Calculated properties

| crystal | symmetry | theory | result |
|---|---|---|---|
| TmSb | Fm-3m | r2SCAN+rVV10 | unit-cell volume (Z = 4) 225.0 Å³; volume per atom 28.13 Å³ |
| Cd2SeTe | R3m | Stillinger-Weber (force field) | unit-cell volume (hexagonal axes) 368.7 Å³; number of formula units Z 3 |
| Ag2CdSiS3Se | Cm | MACE-MPA-0+D3(BJ) (machine-learned potential) | unit-cell volume (Z = 2) 364.3 Å³ |
| 1T-tin(IV) selenide | - | PBE+D3 | unit-cell volume (3 atoms) 80.67 Å³ |
| Ir7Sn6 | P-62m, hexagonal | GGA-PBE | unit-cell volume 253.6 Å³; number of formula units Z 1 |
| LuCoC2 | Amm2, orthorhombic | r2SCAN meta-GGA | unit-cell volume 90.16 Å³; number of formula units Z 2 |
| fergusonite LaNbO4 | C2/c | PET-OMAD-S (machine-learned potential) | unit-cell volume 334.9 Å³; number of atoms in the cell 24 |
| BiAlTa2Se8 | P2 | PBE+D3(BJ) | unit-cell volume (Z = 1) 286.0 Å³ |
| Hf5S5Se3Te2 | Cm, monoclinic | r2SCAN+D3(BJ) | unit-cell volume 750.0 Å³; number of atoms in the cell 30 |
| Pd3Se4 | R-3m | r2SCAN meta-GGA | unit-cell volume (hexagonal axes, Z = 3) 631.7 Å³ |
| YInCu2Te4 | P2/m, monoclinic | r2SCAN+D3(BJ)-ATM | unit-cell volume 220.9 Å³; number of atoms in the cell 8 |
| Sr3Nb2O7 | I4/mmm, tetragonal | r2SCAN meta-GGA | unit-cell volume (24 atoms) 335.8 Å³ |